First-principles data

formula & symmetry & case & method & remark & result \\
\hline
ScPt3 (111) deposited on Bi2Te2S (0001) & - & - & r²SCAN+rVV10 & - & shortest distance across 2.60 Å \\
WSe2 on PbI2 & - & - & r²SCAN+rVV10 with HSE06 band edges & this method failed a lab check: barrier for holes & hole barrier from the lower sheet into the upper -1.557 eV \\
orthorhombic MgZn2Te3 & No. 44 & - & r²SCAN+rVV10 & - & volume 30 Å³/atom \\
monoclinic K3CoRh2Se6 & No. 12 & - & r2SCAN & - & mean Bader basin volume (K) 20.7 Å³; mean Bader basin volume (Co) 11.1 Å³; mean Bader basin volume (Rh) 16.4 Å³; mean Bader basin volume (Se) 27.0 Å³ \\
monoclinic Sc3MgSi & No. 14 & - & r2SCAN & - & energy of formation -0.4 eV/atom \\
rhombohedral GaCrMoTe4 & No. 160 & - & r²SCAN+rVV10 & the magnetic order is undecided & largest atomic moment 3.17 μB; magnetisation 0.20 T; lead of parallel spins over the best other order 0.0 meV per magnetic atom \\
tetragonal CaAg2O4 & No. 88 & Y dopant on a Ca site (Y_Ca) & r²SCAN with HSE06 band edges & further charges may be stable & unpaired electrons (charge +1) 0.00; unpaired electrons (charge 0) 1 \\
tetragonal CoNi15Al4 & No. 123 & - & r²SCAN+SOC & - & magnetic anisotropy constant 0.18 MJ/m³; magnetic anisotropy energy 0.040 meV per magnetic atom; magnetic hardness parameter 1.11; bound on the energy product 36 kJ/m³; spin magnetisation 0.43 T \\
BeCdGe2P4 & I-4 & - & r2SCAN & - & vibrational free energy (50 K) 50 meV/atom; vibrational free energy (100 K) 48 meV/atom; vibrational free energy (200 K) 36 meV/atom; vibrational free energy (298 K) 14 meV/atom; vibrational free energy (600 K) -90 meV/atom; vibrational free energy (1000 K) -285 meV/atom \\
orthorhombic NaAgUSe3 & No. 63 & - & r²SCAN+rVV10 & - & cohesive energy 4.22 eV/atom; density 6.65 g/cm³ \\
orthorhombic CsCdAuS2 & No. 67 & - & r²SCAN+rVV10 & - & mean on site force constant (Cs) 24 N/m; mean on site force constant (Cd) 90 N/m; mean on site force constant (Au) 120 N/m; mean on site force constant (S) 118 N/m \\
monoclinic Ti5NbC5 & No. 8 & - & r2SCAN & - & net moment 0.0 μB/atom \\
FeRh6Ga & C2/m & - & r²SCAN+SOC & - & magnetic anisotropy constant 0.41 MJ/m³; magnetic anisotropy energy 0.28 meV per magnetic atom \\
CsGdO2 & P63/mmc & - & r2SCAN & - & energy above hull 0.0 meV/atom; cohesive energy 5.41 eV/atom; density 7.01 g/cm³ \\
ThCrB4 & Pbam & - & r2SCAN & - & mean spins with what they induce (Cr) 1.35 μB \\
tetragonal Ga2Te5 & No. 87 & uniaxial strain ε = +1.5% along [100] & MACE-MPA-0 (machine-learned potential) & - & lowest optical phonon at the zone centre (negative if imaginary) 53.38 cm⁻¹ \\
Ti2Ni2PtCuAl2 & P-4m2 & - & r2SCAN & - & reflectance (450 nm) 44 %; reflectance (550 nm) 46 %; reflectance (633 nm) 41 %; reflectance (650 nm) 41 % \\
orthorhombic MgInGa2 & No. 63 & - & r2SCAN & - & colour CIELAB (L*) 91; colour CIELAB (a*) -1; colour CIELAB (b*) -2; colour CIELAB (C*) 2 \\
orthorhombic YCuZn2 & No. 63 & - & r2SCAN & - & elastic constant (C44) 31.4 GPa; elastic constant (C55) 71.0 GPa; elastic constant (C66) 20.3 GPa \\
RuN2 & Pnnm & Au substituting for Ru, 1 in 8 & r2SCAN & - & lattice constant a 4.075 Å; lattice constant b 4.906 Å; lattice constant c 2.769 Å; mean distance from the doped site to its 6 nearest neighbours 2.232 Å; change in volume per atom 2.776 % \\
monoclinic CsInNpSe3 & No. 11 & - & r²SCAN+rVV10 & - & spin polarisation of current 34 % \\
hexagonal YRhIn & No. 189 & neutral In vacancy (V_In) & r2SCAN & - & change of the net moment by a vacancy 0.00 μB \\
tetragonal Sr2HfNbO6 & No. 123 & - & PBEsol & - & density of states within about 0.2 eV of the Fermi level 0.230 states/eV per atom \\
tetragonal V4Mo3Ru & No. 123 & - & r2SCAN & - & interband ε2 (3 eV) 27; interband ε2 (5 eV) 13 \\